First-principles data

Pt in place of Ni at the interface of NiGe(212) on Ge(001) (1.55×10¹⁴ per cm²) was studied in r2SCAN meta-GGA (remark: the contact is strongly strained; an idealized interface; this method failed its lab check), where its energy relative to the main interface site (in place of Ge, in the interior of Ge) equals 1.62 eV, its energy relative to the main interface site (in place of Ni, in the second atomic layer of NiGe) equals 0.00 eV, its energy relative to the main interface site (in place of Ni, in the third atomic layer of NiGe) equals 0.07 eV and its energy relative to the main interface site (in place of Ni, in the interior of NiGe) equals 0.17 eV.